Simulation summary

rhombohedral Li₂PbNpO₆ (lithium lead neptunium oxide) (R3) by r2SCAN shifted to the HSE06 gap → optical absorption edge at 1 μm⁻¹ (direct transitions only) 3.78 eV, theoretical E_onset − Eg 1.14 eV, optical absorption edge at 10 μm⁻¹ (direct transitions only) 4.28 eV, α_direct at λ = 589 nm 0.00 per μm, theoretical maximum power conversion efficiency of a 0.5 μm thick solar cell from direct absorption 0.4 %